Q: What does r2SCAN+rVV10 give for SrAgMnTe3 in P21/m?
A: The states at Fermi level with spin-orbit coupling is 0.50 per eV per atom.

Task: estimate the r2SCAN+rVV10 result for CsSrAg2Te4 in I4mm.
Answer: states at Fermi level with spin-orbit coupling 0.18 per eV per atom

Task: estimate the r2SCAN result for Sc4SnBiN in Cmcm.
Answer: states at Fermi level with spin-orbit coupling 0.47 per eV per atom

Q: What does r2SCAN give for Cs5Tl9 in P-62m?
A: The states at Fermi level with spin-orbit coupling is 0.47 per eV per atom.

Task: estimate the r2SCAN result for Pd2Tl in Pnma.
Answer: states at Fermi level with spin-orbit coupling 0.43 per eV per atom

Task: estimate the r2SCAN+rVV10 result for Y2BiSb in I41/amd.
Answer: states at Fermi level with spin-orbit coupling 0.14 per eV per atom

Q: What does r2SCAN give for WMnFeGa in F-43m?
A: The states at Fermi level with spin-orbit coupling is 0.28 per eV per atom.

Task: estimate the r2SCAN result for Sr2IrZn2 in C2/m.
Answer: states at Fermi level with spin-orbit coupling 0.48 per eV per atom